crystal  space group  case  method  50% thermal conductivity accumulation frequency [cm-1]  90% thermal conductivity accumulation frequency [cm-1]
GaTaO4 (gallium tantalate)  Cmmm  at 600 K  DFT-r2SCAN  93  301
Sr2CuO3 (distrontium cuprate)  Immm  at 600 K  DFT-r2SCAN  76  230
Mn3PSe8  R-3m  at 600 K  r2SCAN+rVV10  51  111
MgRuO4  P2/c  at 300 K  DFT-r2SCAN  88  255
ordered Mg0.5Cd0.5GeAs2  I-4  at 300 K  r2SCAN+rVV10  33  96
BSeF  P3m1  at 600 K  r2SCAN+rVV10  62  141
MgCoSiO4  Pnma  at 300 K  r2SCAN+U  83  215
Ti2O(PO4)2  C2/m  at 600 K  DFT-r2SCAN  88  374
FeAl3 (iron trialuminide)  P42/mnm  at 300 K  DFT-r2SCAN  81  225
Mg2Sn3O8  C2/m  at 300 K  DFT-r2SCAN  64  164
GeRuTe  P21/c  at 300 K  DFT-r2SCAN  71  148
α-AgCuPO4  -  at 300 K  DFT-r2SCAN  41  225
monoclinic Y4Al2O9  -  at 600 K  DFT-r2SCAN  47  180
Ca2(CN2)F2  P-3m1  at 600 K  DFT-r2SCAN  115  237
Ni4TiGeO8  F-43m  at 300 K  r2SCAN+U  75  173
Gd2SiO5 (gadolinium oxyorthosilicate)  C2/c  at 600 K  DFT-r2SCAN  46  202
Sb3O4F  P21/c  at 600 K  DFT-r2SCAN  30  227
SrGe2B2O8  Pnma  at 600 K  DFT-r2SCAN  55  231
MgScInS4  Imma  at 600 K  DFT-r2SCAN  46  125
HfNb3O6  R-3  at 600 K  DFT-r2SCAN  49  107
K4Hf5O12  P-3m1  at 600 K  DFT-r2SCAN  62  258
CaMgNiF6  P-31c  at 600 K  r2SCAN+U  71  213
AuAsSe  Pca21  at 300 K  r2SCAN+rVV10  35  78
Mg2OS  Pmmn  at 300 K  DFT-r2SCAN  129  383